{"compound": "Cd2Be5Te7", "space_group": "No. 160", "method": "DFT (PBEsol)", "unit-cell volume (hexagonal axes, Z = 3) [Å³]": 1058, "volume per atom [Å³]": 25.19}
{"compound": "CrGe2Se2S", "space_group": "No. 71", "method": "DFT (PBEsol)", "unit-cell volume [Å³]": 233.6, "number of atoms in the cell": 12, "volume per atom [Å³]": 19.47}
{"compound": "Ba2LaNbO6", "space_group": "No. 12", "method": "r2SCAN meta-GGA", "volume of the conventional unit cell (20 atoms) [Å³]": 323.2, "volume per atom [Å³]": 16.16}
{"compound": "K2Tl2MnO6", "space_group": "No. 12", "method": "r2SCAN meta-GGA", "unit cell volume (22 atoms) [Å³]": 338.6}